First-principles data

Q: What does r2SCAN meta-GGA give for YNi5P2 (space group Immm)?
A: The enthalpy of formation is -0.75 eV per atom.

Task: estimate the r2SCAN+rVV10 result for CsNa2BSeS2 (space group Pmmn).
Answer: enthalpy of formation -1.12 eV per atom

Q: What does r2SCAN meta-GGA give for Rb3Pr2NdO6 (space group C2/m)?
A: The enthalpy of formation is -2.76 eV per atom.

Task: estimate the HSE06 hybrid DFT result for HfNi8 (space group I4/mmm) (remark: doubtful: it includes the strain energy of another functional's geometry).
Answer: enthalpy of formation -0.18 eV per atom

Task: estimate the DFT-LDA result for Ga4AlSb3As2 (space group Imm2).
Answer: enthalpy of formation -0.20 eV per atom

Task: estimate the HSE06 hybrid DFT result for K2GeAs2 (space group Ibam).
Answer: enthalpy of formation -0.46 eV per atom

Task: estimate the TM result for TaWB (space group Cmcm).
Answer: enthalpy of formation -0.60 eV per atom

Q: What does r2SCAN meta-GGA give for LiMgTiF6 (space group P312)?
A: The enthalpy of formation is -3.62 eV per atom.

Q: What does r2SCAN+rVV10 give for YZr2NbFe8 (space group P-4m2)?
A: The enthalpy of formation is -0.08 eV per atom.

Q: What does r2SCAN meta-GGA give for Ni6Zn5Al (space group C2/m)?
A: The enthalpy of formation is -0.32 eV per atom.

Q: What does r2SCAN meta-GGA give for Ba2AgZnSn2 (space group P-6m2)?
A: The enthalpy of formation is -0.58 eV per atom.

Q: What does r2SCAN meta-GGA give for TiTa4Mo (space group C2/m)?
A: The enthalpy of formation is -0.04 eV per atom.

Q: What does r2SCAN+rVV10 give for Dy6FeTe2 (space group P-62m)?
A: The enthalpy of formation is -0.72 eV per atom.

Q: What does r2SCAN meta-GGA give for Hf2NbC3 (space group Immm)?
A: The enthalpy of formation is -0.95 eV per atom.

Q: What does r2SCAN meta-GGA give for CaGa2P2 (space group R-3m)?
A: The enthalpy of formation is -0.81 eV per atom.

Q: What does r2SCAN+U give for K2BaUI8 (space group P2/m)?
A: The enthalpy of formation is -1.50 eV per atom.

Task: estimate the r2SCAN meta-GGA result for Ca2Ni4InSn3 (space group P-4m2).
Answer: enthalpy of formation -0.38 eV per atom

Task: estimate the BLYP result for SrIn2As2 (space group P6_3/mmc).
Answer: enthalpy of formation -0.67 eV per atom

Task: estimate the rSCAN result for Hf3Sb (space group Pm-3m).
Answer: enthalpy of formation -0.29 eV per atom

Task: estimate the DFT (PBEsol) result for Ti4InO2S (space group P-6m2).
Answer: enthalpy of formation -1.69 eV per atom

Q: What does r2SCAN+rVV10 give for Te3Se (space group Pmmn)?
A: The enthalpy of formation is 0.10 eV per atom.

Q: What does DFT-LDA give for ZrS2I2 (space group P-1) (remark: doubtful: it includes the strain energy of another functional's geometry)?
A: The enthalpy of formation is -1.39 eV per atom.

Task: estimate the r2SCAN meta-GGA result for Y3Pd4P4 (space group Immm).
Answer: enthalpy of formation -1.20 eV per atom

Q: What does r2SCAN meta-GGA give for MgAg6Ga (space group P4/mmm)?
A: The enthalpy of formation is -0.05 eV per atom.